First-principles data

Nb2Re2S7Te [Pm, monoclinic] | r2SCAN+D3(BJ) | cell volume: 230.8 Å³ | number of formula units Z: 1 | volume per atom: 19.23 Å³
S4Se2Sn3 [P3m1, trigonal] | MACE-MPA-0+D3(BJ) (machine-learned potential) | unit-cell volume: 211.7 Å³ | number of atoms in the cell: 9